Q: What does r²SCAN give for GaAm2SbO7 (space group Imma)?
A: The mean net atomic charge of Ga from Bader analysis is 2.01 e, the mean net atomic charge of Am from Bader analysis is 2.09 e, the mean net atomic charge of Sb from Bader analysis is 3.05 e and the mean net atomic charge of O from Bader analysis is -1.32 e.

Task: estimate the r²SCAN result for CuRh₂Mg (space group No. 123).
Answer: mean net atomic charge of Mg from Bader analysis 1.60 e, mean net atomic charge of Rh from Bader analysis -0.83 e and mean net atomic charge of Cu from Bader analysis 0.07 e

Q: What does r²SCAN give for Ba2NpN3 (space group Cmme)?
A: The mean net atomic charge of Ba from Bader analysis is 1.39 e, the mean net atomic charge of Np from Bader analysis is 1.76 e and the mean net atomic charge of N from Bader analysis is -1.51 e.

Task: estimate the r2SCAN+U result for CsAlVF6 (space group Imma).
Answer: mean net atomic charge of Cs from Bader analysis 0.94 e, mean net atomic charge of Al from Bader analysis 2.64 e, mean net atomic charge of V from Bader analysis 1.63 e and mean net atomic charge of F from Bader analysis -0.87 e

Q: What does r²SCAN give for AlZn₄Mg (space group No. 71)?
A: The mean net atomic charge of Mg from Bader analysis is 1.59 e, the mean net atomic charge of Zn from Bader analysis is -0.57 e and the mean net atomic charge of Al from Bader analysis is 0.69 e.

Q: What does r²SCAN give for IrNi₂Mn (space group No. 119)?
A: The mean net atomic charge of Mn from Bader analysis is 0.83 e, the mean net atomic charge of Ni from Bader analysis is 0.01 e and the mean net atomic charge of Ir from Bader analysis is -0.85 e.

Q: What does r²SCAN give for K-phase YSiO2N (space group C2/c)?
A: The mean net atomic charge of Y from Bader analysis is 2.27 e, the mean net atomic charge of Si from Bader analysis is 3.26 e, the mean net atomic charge of O from Bader analysis is -1.61 e and the mean net atomic charge of N from Bader analysis is -2.31 e.

Q: What does r2SCAN+rVV10 give for OsNF₃ (space group No. 63)?
A: The mean net atomic charge of Os from Bader analysis is 2.53 e, the mean net atomic charge of N from Bader analysis is -0.71 e and the mean net atomic charge of F from Bader analysis is -0.61 e.

Q: What does r²SCAN give for Y5IrGe2 (space group Pnma)?
A: The mean net atomic charge of Y from Bader analysis is 1.50 e, the mean net atomic charge of Ir from Bader analysis is -2.98 e and the mean net atomic charge of Ge from Bader analysis is -2.25 e.

Task: estimate the r²SCAN result for In₅Rh₆Zr (space group No. 65).
Answer: mean net atomic charge of Zr from Bader analysis 1.72 e, mean net atomic charge of Rh from Bader analysis -0.80 e and mean net atomic charge of In from Bader analysis 0.61 e

Q: What does r²SCAN give for Al₂PdMg (space group No. 62)?
A: The mean net atomic charge of Mg from Bader analysis is 1.58 e, the mean net atomic charge of Pd from Bader analysis is -3.68 e and the mean net atomic charge of Al from Bader analysis is 1.05 e.

Task: estimate the r²SCAN result for GaSc₈S₄ (space group No. 87).
Answer: mean net atomic charge of Sc from Bader analysis 1.17 e, mean net atomic charge of Ga from Bader analysis -2.17 e and mean net atomic charge of S from Bader analysis -1.79 e

Q: What does r2SCAN+rVV10 give for AlCa₃Sb₃ (space group No. 64)?
A: The mean net atomic charge of Ca from Bader analysis is 1.43 e, the mean net atomic charge of Al from Bader analysis is 1.62 e and the mean net atomic charge of Sb from Bader analysis is -1.97 e.

Task: estimate the r²SCAN result for Ca10Sn6F (space group I-42m).
Answer: mean net atomic charge of Ca from Bader analysis 1.36 e, mean net atomic charge of Sn from Bader analysis -2.11 e and mean net atomic charge of F from Bader analysis -0.92 e

Q: What does r²SCAN give for V₂LuK₃O₈ (space group No. 11)?
A: The mean net atomic charge of K from Bader analysis is 0.86 e, the mean net atomic charge of Lu from Bader analysis is 2.27 e, the mean net atomic charge of V from Bader analysis is 2.24 e and the mean net atomic charge of O from Bader analysis is -1.17 e.

Task: estimate the r2SCAN+rVV10 result for C₂H₈N₄O₃ (space group No. 14).
Answer: mean net atomic charge of C from Bader analysis 2.01 e, mean net atomic charge of H from Bader analysis 0.54 e, mean net atomic charge of O from Bader analysis -1.29 e and mean net atomic charge of N from Bader analysis -1.12 e

Task: estimate the r2SCAN+rVV10 result for C₁₄H₃₈N₈NiO₁₂ (space group No. 2).
Answer: mean net atomic charge of N from Bader analysis -0.98 e, mean net atomic charge of H from Bader analysis 0.31 e, mean net atomic charge of Ni from Bader analysis 1.24 e, mean net atomic charge of C from Bader analysis 0.62 e and mean net atomic charge of O from Bader analysis -1.15 e

Task: estimate the r2SCAN+rVV10 result for Cr₂MnTe₄ (space group No. 227).
Answer: mean net atomic charge of Mn from Bader analysis 0.95 e, mean net atomic charge of Cr from Bader analysis 1.04 e and mean net atomic charge of Te from Bader analysis -0.76 e

Task: estimate the r²SCAN result for cesium nitrate (CsNO₃) (space group No. 59).
Answer: mean net atomic charge of Cs from Bader analysis 0.92 e, mean net atomic charge of N from Bader analysis 0.87 e and mean net atomic charge of O from Bader analysis -0.60 e

Q: What does r2SCAN+rVV10 give for PaPbRbS₄ (space group No. 74)?
A: The mean net atomic charge of Rb from Bader analysis is 0.82 e, the mean net atomic charge of Pb from Bader analysis is 1.06 e, the mean net atomic charge of Pa from Bader analysis is 2.33 e and the mean net atomic charge of S from Bader analysis is -1.06 e.

Q: What does r²SCAN give for Sc8Fe2Al (space group C2/m)?
A: The mean net atomic charge of Sc from Bader analysis is 1.13 e, the mean net atomic charge of Fe from Bader analysis is -3.20 e and the mean net atomic charge of Al from Bader analysis is -2.62 e.

Task: estimate the r²SCAN result for CuAl2AsSe2 (space group I-4m2).
Answer: mean net atomic charge of Cu from Bader analysis 0.41 e, mean net atomic charge of Al from Bader analysis 2.15 e, mean net atomic charge of As from Bader analysis -2.10 e and mean net atomic charge of Se from Bader analysis -1.30 e

Q: What does r2SCAN+rVV10 give for niobium trisulfide (NbS₃) (space group No. 11)?
A: The mean net atomic charge of Nb from Bader analysis is 1.90 e and the mean net atomic charge of S from Bader analysis is -0.63 e.

Task: estimate the r²SCAN result for Ga₄Pd₁₃Y₆ (space group No. 229).
Answer: mean net atomic charge of Y from Bader analysis 1.75 e, mean net atomic charge of Pd from Bader analysis -0.87 e and mean net atomic charge of Ga from Bader analysis 0.22 e

Q: What does r²SCAN give for VPaAgS₄ (space group No. 74)?
A: The mean net atomic charge of Ag from Bader analysis is 0.47 e, the mean net atomic charge of Pa from Bader analysis is 2.31 e, the mean net atomic charge of V from Bader analysis is 1.38 e and the mean net atomic charge of S from Bader analysis is -1.04 e.

Q: What does r²SCAN give for Ag₈SeF₆ (space group No. 148)?
A: The mean net atomic charge of Ag from Bader analysis is 0.61 e, the mean net atomic charge of Se from Bader analysis is -0.43 e and the mean net atomic charge of F from Bader analysis is -0.75 e.

Q: What does r²SCAN give for Ni₂CoFe (space group No. 65)?
A: The mean net atomic charge of Fe from Bader analysis is 0.38 e, the mean net atomic charge of Co from Bader analysis is 0.10 e and the mean net atomic charge of Ni from Bader analysis is -0.24 e.

Task: estimate the r²SCAN result for NbSrBaO₄ (space group No. 107).
Answer: mean net atomic charge of Ba from Bader analysis 1.51 e, mean net atomic charge of Sr from Bader analysis 1.60 e, mean net atomic charge of Nb from Bader analysis 2.46 e and mean net atomic charge of O from Bader analysis -1.39 e

Task: estimate the r²SCAN result for Na₃Sb₃O₁₄As₂ (space group No. 14).
Answer: mean net atomic charge of Na from Bader analysis 0.90 e, mean net atomic charge of Sb from Bader analysis 3.15 e, mean net atomic charge of As from Bader analysis 2.84 e and mean net atomic charge of O from Bader analysis -1.27 e

Task: estimate the r2SCAN+U result for V₄CoNiO₁₂ (space group No. 1).
Answer: mean net atomic charge of Ni from Bader analysis 1.44 e, mean net atomic charge of Co from Bader analysis 1.52 e, mean net atomic charge of V from Bader analysis 2.31 e and mean net atomic charge of O from Bader analysis -1.02 e

Task: estimate the r2SCAN+rVV10 result for InTl₃Cs₂I₆ (space group No. 12).
Answer: mean net atomic charge of Cs from Bader analysis 0.80 e, mean net atomic charge of Tl from Bader analysis 0.60 e, mean net atomic charge of In from Bader analysis 0.64 e and mean net atomic charge of I from Bader analysis -0.67 e

Task: estimate the r²SCAN result for nickel monoaluminide (NiAl) (space group No. 12).
Answer: mean net atomic charge of Ni from Bader analysis -1.83 e and mean net atomic charge of Al from Bader analysis 1.83 e